Computed values

amorphous 50.8Ta2O5-38.7SiO2-10.5La2O3 (mol%)
functional: r2SCAN+rVV10
remark: a learned potential made the glass; this method failed its lab check; its conductivities tend to be low
Allen-Feldman thermal conductivity (600 K): 0.753 W/(m K)

amorphous Hf54Zr20Y15Si11 oxynitride with 35% N
functional: r2SCAN+rVV10
remark: a learned potential made the glass; this method failed its lab check; its conductivities tend to be low
Allen-Feldman thermal conductivity (600 K): 0.941 W/(m K)

amorphous Si66B34 at 2.258 g/cm³
functional: r2SCAN+rVV10
remark: a learned potential made the glass; this method failed its lab check; its conductivities tend to be low
Allen-Feldman thermal conductivity (100 K): 0.405 W/(m K)
Allen-Feldman thermal conductivity (150 K): 0.546 W/(m K)
Allen-Feldman thermal conductivity (200 K): 0.628 W/(m K)
Allen-Feldman thermal conductivity (250 K): 0.678 W/(m K)
Allen-Feldman thermal conductivity (400 K): 0.743 W/(m K)
Allen-Feldman thermal conductivity (500 K): 0.761 W/(m K)

amorphous 58.3In2O3·26.9Ga2O3·14.8SnO2
functional: r2SCAN+rVV10
remark: a learned potential made the glass; this method failed its lab check; its conductivities tend to be low
Allen-Feldman thermal conductivity (100 K): 0.442 W/(m K)
Allen-Feldman thermal conductivity (150 K): 0.581 W/(m K)
Allen-Feldman thermal conductivity (200 K): 0.676 W/(m K)
Allen-Feldman thermal conductivity (250 K): 0.741 W/(m K)
Allen-Feldman thermal conductivity (400 K): 0.841 W/(m K)
Allen-Feldman thermal conductivity (500 K): 0.870 W/(m K)